Simulation summary

tetragonal CoAgAl₂ (P4/mmm) / DFT-r2SCAN / convex hull distance ΔE_hull 43 meV per atom / energy of cohesion 3.98 eV/atom / DOS at EF 0.22 per eV per atom / γ_bare 2.04 mJ/(mol K²) / D_calc 6.65 g cm⁻³
hexagonal Cu₃Sn (P6₃/mmc) / DFT-r2SCAN / convex hull distance ΔE_hull 26 meV per atom / energy of cohesion 3.71 eV/atom / DOS at EF 0.25 per eV per atom / γ_bare 2.32 mJ/(mol K²) / D_calc 9.14 g cm⁻³ / SOC-corrected formation energy 0.028 eV/atom; vs experiment: Cu3Sn (orthorhombic Cu3Ti type, Pmmn): density 8.9 g/cm³; Cu3Sn (ε): formation enthalpy -31 kJ/mol (298 K)
tetragonal V₁₅MoFe₄ (P4/mmm) / DFT-r2SCAN / convex hull distance ΔE_hull 24 meV per atom / energy of cohesion 4.78 eV/atom / DOS at EF 0.90 per eV per atom / γ_bare 42.4 mJ/(mol K²) / D_calc 6.98 g cm⁻³
orthorhombic Ba₄Mn₃O₇(BO₃) (Amm2) / r2SCAN+U / vibrational entropy at 50 K 32 J/(mol K) / vibrational entropy at 100 K 117 J/(mol K) / vibrational entropy at 200 K 281 J/(mol K) / vibrational entropy at 298 K 412 J/(mol K) / vibrational entropy at 600 K 686 J/(mol K) / vibrational entropy at 1000 K 905 J/(mol K)
tetragonal Ca₂IrAu (P4/mmm) / DFT-r2SCAN / convex hull distance ΔE_hull 142 meV per atom / energy of cohesion 4.21 eV/atom / DOS at EF 0.25 per eV per atom / γ_bare 2.40 mJ/(mol K²) / D_calc 9.11 g cm⁻³ / SOC-corrected formation energy -0.499 eV/atom
Mg3PtAg (Cmcm) / DFT-r2SCAN / convex hull distance ΔE_hull 47 meV per atom / energy of cohesion 3.22 eV/atom / DOS at EF 0.31 per eV per atom / γ_bare 3.65 mJ/(mol K²) / D_calc 7.11 g cm⁻³ / SOC-corrected formation energy -0.464 eV/atom
orthorhombic ordered CsBr₀.₈Cl₀.₂ (Immm) / r2SCAN+rVV10 / isochoric heat capacity CV at T = 50 K 36.8 J/(mol K) / isochoric heat capacity CV at T = 100 K 46.0 J/(mol K) / isochoric heat capacity CV at T = 200 K 48.8 J/(mol K) / isochoric heat capacity CV at T = 298 K 49.4 J/(mol K) / isochoric heat capacity CV at T = 600 K 49.8 J/(mol K) / isochoric heat capacity CV at T = 1000 K 49.8 J/(mol K)
orthorhombic Mg₂Ir₃Zn₃ (Amm2) / DFT-r2SCAN / convex hull distance ΔE_hull 52 meV per atom / energy of cohesion 3.96 eV/atom / DOS at EF 0.44 per eV per atom / γ_bare 8.24 mJ/(mol K²) / D_calc 11.47 g cm⁻³ / SOC-corrected formation energy -0.299 eV/atom
rhombohedral Sc₂MoAl₃ (R3̄m) / PBEsol+DMFT / γel 13.194 mJ/(mol K²)
tetragonal MgVPt₆ (P4/mmm) / DFT-r2SCAN / convex hull distance ΔE_hull 0.0 meV per atom / energy of cohesion 5.67 eV/atom / DOS at EF 0.80 per eV per atom / γ_bare 15.04 mJ/(mol K²) / D_calc 17.35 g cm⁻³ / SOC-corrected formation energy -0.593 eV/atom
YMg2Pd4Sn (R-3m) / DFT-r2SCAN / convex hull distance ΔE_hull 88 meV per atom / energy of cohesion 4.13 eV/atom / DOS at EF 0.27 per eV per atom / γ_bare 5.12 mJ/(mol K²) / D_calc 7.97 g cm⁻³ / SOC-corrected formation energy -0.722 eV/atom
orthorhombic BaNd₂NiO₅ (Immm) / r2SCAN+U / vibrational entropy at 50 K 23.4 J/(mol K) / vibrational entropy at 100 K 72.0 J/(mol K) / vibrational entropy at 200 K 163.8 J/(mol K) / vibrational entropy at 298 K 234.9 J/(mol K) / vibrational entropy at 600 K 378.9 J/(mol K) / vibrational entropy at 1000 K 489.6 J/(mol K)
monoclinic Ba₄RhSn (C2/c) / DFT-r2SCAN / convex hull distance ΔE_hull 61 meV per atom / energy of cohesion 3.24 eV/atom / DOS at EF 0.37 per eV per atom / γ_bare 5.28 mJ/(mol K²) / D_calc 5.29 g cm⁻³ / SOC-corrected formation energy -0.436 eV/atom
monoclinic LaNi₂B₂ (C2/c) / DFT-r2SCAN / convex hull distance ΔE_hull 21 meV per atom / energy of cohesion 5.60 eV/atom / DOS at EF 0.47 per eV per atom / γ_bare 5.60 mJ/(mol K²) / D_calc 7.03 g cm⁻³
hexagonal YNi₃Si₂ (P6/mmm) / PBEsol+DMFT / γel 11.250 mJ/(mol K²)
trigonal IrCo(101̄1) surface (P3̄m1), 6.6 Å thick / PBEsol+DMFT / γel 35.54 mJ/(mol K²)
trigonal Rh₂Al₃ (P3̄m1) / PBEsol+DMFT / γel 7.130 mJ/(mol K²)
Ti3Sn (Cmcm) / DFT-r2SCAN / convex hull distance ΔE_hull 0.0 meV per atom / energy of cohesion 4.67 eV/atom / DOS at EF 0.56 per eV per atom / γ_bare 5.24 mJ/(mol K²) / D_calc 6.05 g cm⁻³ / SOC-corrected formation energy -0.339 eV/atom; vs experiment: Ti3Sn (P63/mmc): density 6 g/cm³
PrPt (Pnma) / DFT-r2SCAN (remark: 4f levels left out) / convex hull distance ΔE_hull 0.0 meV per atom / DOS at EF 0.54 per eV per atom / γ_bare 2.52 mJ/(mol K²) / D_calc 11.33 g cm⁻³ / SOC-corrected formation energy -1.192 eV/atom; vs experiment: PrPt (Cmcm): formation enthalpy -1.072 eV/atom (298 K, high temperature calorimetry)
HfNb2O7 (C2/c) / PET-MAD, harmonic, on a structure that the potential relaxed and DFT didn't / upper edge divided by lower edge of the lowest-frequency gap in the phonon spectrum computed with a machine-learning force field (1 without a gap) 1 / zero-point energy from a machine-learned potential 66.6 meV per atom / vibrational contribution to the entropy at T = 298 K (ML potential) 196 J/(mol K)
cubic Cu₉Se₈ (Fm3̄m) / PBEsol+DMFT / γel 31.45 mJ/(mol K²)
hexagonal Ta₂Ni₃Si (P6₃/mmc) / DFT-r2SCAN / convex hull distance ΔE_hull 19 meV per atom / energy of cohesion 6.26 eV/atom / DOS at EF 0.58 per eV per atom / γ_bare 8.22 mJ/(mol K²) / D_calc 12.21 g cm⁻³ / SOC-corrected formation energy -0.508 eV/atom
orthorhombic Ta₃MnFe₂ (Cmmm) / DFT-r2SCAN / convex hull distance ΔE_hull 44 meV per atom / energy of cohesion 6.13 eV/atom / DOS at EF 0.57 per eV per atom / γ_bare 8.10 mJ/(mol K²) / D_calc 13.78 g cm⁻³ / SOC-corrected formation energy -0.077 eV/atom
monoclinic Ti(PO₄)F (C2/c) / DFT-r2SCAN / isochoric heat capacity CV at T = 50 K 13.3 J/(mol K) / isochoric heat capacity CV at T = 100 K 42.7 J/(mol K) / isochoric heat capacity CV at T = 200 K 89.6 J/(mol K) / isochoric heat capacity CV at T = 298 K 116.2 J/(mol K) / isochoric heat capacity CV at T = 600 K 152.6 J/(mol K) / isochoric heat capacity CV at T = 1000 K 165.9 J/(mol K)